Computed values

[DFT-r2SCAN] PrHg (Pm-3m): net non-4f magnetic moment = 0.48 μB per formula unit, magnetization excluding 4f moments = 0.099 T, degree of spin polarisation at the Fermi energy in per cent (4f moments omitted) = 44
[DFT-r2SCAN] Nd2Fe15Al2 (R-3m): net non-4f magnetic moment = 37.11 μB per formula unit, magnetization excluding 4f moments = 1.58 T, degree of spin polarisation at the Fermi energy in per cent (4f moments omitted) = -59